Simulation summary

r2SCAN+rVV10 with HSE06 band edges gives Se at the P position (Se(P)) in triclinic AgP15 in P-1, no. 2 (2i site, fractional coordinates 0.37, 0.55, 0.63, growth regime where this defect forms most readily) a defect formation enthalpy with the Fermi energy at midgap of 0.30 eV.

r2SCAN with HSE06 band edges gives F at the S position (F(S)) in rhombohedral AgInS2 in R-3m, no. 166 (under the most favorable growth conditions for the defect) a defect formation enthalpy with the Fermi energy at midgap of 0.12 eV.

r2SCAN with HSE06 band edges predicts that the H interstitial (H(i)) in triclinic Na2HfSi2O7 in P-1, no. 2 (under the most favorable growth conditions for the defect) has a defect formation enthalpy with the Fermi energy at midgap of 0.97 eV.

r2SCAN with HSE06 band edges gives antisite Ca on the Na sublattice (Ca(Na)) in monoclinic NaCaSiO3(OH) in P2_1, no. 4 (under the most favorable growth conditions for the defect) a defect formation enthalpy with the Fermi energy at midgap of 0.94 eV.

r2SCAN with HSE06 band edges gives F at the S position (F(S)) in tetragonal AgZn2InS4 in I-42m, no. 121 (under the most favorable growth conditions for the defect) a defect formation enthalpy with the Fermi energy at midgap of 1.16 eV.

r2SCAN+rVV10 with HSE06 band edges gives Ni on W's site in WMoS4 in Cmm2 (in the growth that favours it most) a defect formation enthalpy with the Fermi energy at midgap of 2.62 eV.

r2SCAN with HSE06 band edges gives Be at the B position (Be(B)) in tetragonal AgBSe2 in I-42d, no. 122 (under the most favorable growth conditions for the defect) a defect formation enthalpy with the Fermi energy at midgap of -0.69 eV.

r2SCAN with HSE06 band edges predicts that the Li interstitial (Li(i)) in high-temperature Y(BH4)3 (assuming phase equilibrium with the bulk decomposition products) has a defect formation enthalpy with the Fermi energy at midgap of 0.13 eV.

r2SCAN with HSE06 band edges gives Zr on Y's site in fergusonite YNbO4 in C2/c (in the growth that favours it most) (remark: further charges may be stable) a defect formation enthalpy with the Fermi energy at midgap of -1.06 eV.

r2SCAN+rVV10 with HSE06 band edges gives a Cu vacancy defect (Va(Cu)) in tetragonal Cu6NbVTe8 in P-42m, no. 111 (2f (0.5, 0, 0.5), growth limit minimizing the defect's ΔHf) a defect formation enthalpy with the Fermi energy at midgap of 0.48 eV.

r2SCAN with HSE06 band edges predicts that Ta at the Hf position (Ta(Hf)) in cubic HfS2 in Fd-3m, no. 227 (under the most favorable growth conditions for the defect) (remark: further charges may be stable) has a defect formation enthalpy with the Fermi energy at midgap of -0.17 eV.

r2SCAN+rVV10 with HSE06 band edges gives N at the Se position (N(Se)) in tetragonal MgCdZn2Se4 in I-42m, no. 121 (under the most favorable growth conditions for the defect) (remark: further charges may be stable) a defect formation enthalpy with the Fermi energy at midgap of 2.12 eV.

r2SCAN+rVV10 with HSE06 band edges predicts that Li at the Cd position (Li(Cd)) in orthorhombic HgCdS2 in Pmn2_1, no. 31 (under the most favorable growth conditions for the defect) has a defect formation enthalpy with the Fermi energy at midgap of 0.42 eV.

r2SCAN with HSE06 band edges predicts that the H interstitial (H(i)) in monoclinic Ba2ZnSi2O7 in C2/c, no. 15 (under the most favorable growth conditions for the defect) has a defect formation enthalpy with the Fermi energy at midgap of 1.15 eV.

r2SCAN with HSE06 band edges gives Zn at the Cu position (Zn(Cu)) in stannite Cu2MgSnS4 (under the most favorable growth conditions for the defect) (remark: further charges may be stable) a defect formation enthalpy with the Fermi energy at midgap of 0.39 eV.

r2SCAN with HSE06 band edges gives Sn at the In position (Sn(In)) in cubic ZnIn2S4 in Fd-3m, no. 227 (under the most favorable growth conditions for the defect) (remark: further charges may be stable) a defect formation enthalpy with the Fermi energy at midgap of -0.17 eV.

r2SCAN+rVV10 with HSE06 band edges gives the H interstitial (H(i)) in orthorhombic GeAsSe in Pnna, no. 52 (under the most favorable growth conditions for the defect) a defect formation enthalpy with the Fermi energy at midgap of 1.38 eV.

r2SCAN with HSE06 band edges gives an I vacancy defect (Vac(I)) in orthorhombic Ra2B5O9I in Pnn2, no. 34 (2b position, fractional coordinates 0, 0.5, -0.13, optimal growth conditions for forming the defect) a defect formation enthalpy with the Fermi energy at midgap of -0.09 eV.

r2SCAN with HSE06 band edges gives Zn vacancy in 8H-ZnS in P63mc (site 2b at 1/3 2/3 0.12, in the growth that favours it most) (remark: further charges may be stable) a defect formation enthalpy with the Fermi energy at midgap of 1.10 eV.

r2SCAN with HSE06 band edges predicts that a native S interstitial (S(i)) in orthorhombic Cu3PSe2S2 in Pmn2_1, no. 31 (under the most favorable growth conditions for the defect) (remark: further charges may be stable) has a defect formation enthalpy with the Fermi energy at midgap of 1.91 eV.

r2SCAN+rVV10 with HSE06 band edges predicts that Sb vacancy in CdAl4Sb4S in R3m (site 3a at 0 0 0.95, in the growth that favours it most) (remark: further charges may be stable) has a defect formation enthalpy with the Fermi energy at midgap of 3.12 eV.

r2SCAN with HSE06 band edges predicts that Cl at the O position (Cl(O)) in monoclinic LaV3O9 in P2_1/m, no. 11 (site 2e, (x, y, z) = (0.07, 0.25, 0.35), μ limit with the lowest defect E_form) (remark: further charges may be stable) has a defect formation enthalpy with the Fermi energy at midgap of 1.12 eV.

r2SCAN+rVV10 with HSE06 band edges gives F at the S position (F(S)) in orthorhombic YGaS3 in Ama2, no. 40 (4b position, fractional coordinates 0.25, 0.39, 0.71, optimal growth conditions for forming the defect) a defect formation enthalpy with the Fermi energy at midgap of 1.17 eV.

r2SCAN+rVV10 with HSE06 band edges predicts that F at the Se position (F(Se)) in rhombohedral Ag3VSe3S in R3m, no. 160 (under the most favorable growth conditions for the defect) has a defect formation enthalpy with the Fermi energy at midgap of 1.58 eV.

r2SCAN with HSE06 band edges gives an O vacancy defect (Vac(O)) in tetragonal Pb2ZrTiO6 in P4mm, no. 99 (4d (0.26, 0.26, 0.35), growth limit minimizing the defect's ΔHf) (remark: further charges may be stable) a defect formation enthalpy with the Fermi energy at midgap of 0.20 eV.

r2SCAN with HSE06 band edges gives N at the C position (N(C)) in orthorhombic MgB2C2 in Cmce, no. 64 (site 8e, (x, y, z) = (0.25, 0.43, 0.25), μ limit with the lowest defect E_form) a defect formation enthalpy with the Fermi energy at midgap of 0.06 eV.

r2SCAN with HSE06 band edges predicts that F on O's site in Sr2Al2O5 in Ima2 (site 8c at 0.14 0.05 0.49, in the growth that favours it most) (remark: further charges may be stable) has a defect formation enthalpy with the Fermi energy at midgap of -0.29 eV.

r2SCAN with HSE06 band edges predicts that the H interstitial (H(i)) in hexagonal SrBe3O4 in P-62c, no. 190 (under the most favorable growth conditions for the defect) has a defect formation enthalpy with the Fermi energy at midgap of 1.41 eV.

r2SCAN+rVV10 with HSE06 band edges gives Li on Cd's site in CaCdSn2Se4 in P2/m (in the growth that favours it most) (remark: Its formation energy is below zero at every Fermi level, so either the crystal takes up this defect in bulk, or a competing phase that would limit it isn't listed) a defect formation enthalpy with the Fermi energy at midgap of -0.30 eV.

r2SCAN with HSE06 band edges predicts that the Zn interstitial (Zn(i)) in cubic C in Fd-3m, no. 227 (under the most favorable growth conditions for the defect) has a defect formation enthalpy with the Fermi energy at midgap of 20.32 eV.

r2SCAN with HSE06 band edges predicts that C at the As position (C(As)) in cubic Ga8As7P in F-43m, no. 216 (Wyckoff 4a (0, 0, 0), at the chemical potential limit that most favors the defect) has a defect formation enthalpy with the Fermi energy at midgap of 1.43 eV.

r2SCAN with HSE06 band edges predicts that N vacancy in MgTiN2 in R-3m (in the growth that favours it most) (remark: further charges may be stable; By its imaginary polar vibration the perfect crystal would distort at 0 K, and these numbers are for the undistorted form) has a defect formation enthalpy with the Fermi energy at midgap of -0.69 eV.